Mg(OH)$_2$·H$_2$O (Cc, monoclinic)
functional: r2SCAN
volume of the unit cell (Z = 4): 220.5 Å³

Hf$_3$P$_2$S$_3$ (P$\bar{6}$2m, hexagonal)
functional: PBEsol
unit cell volume (8 atoms): 150.0 Å³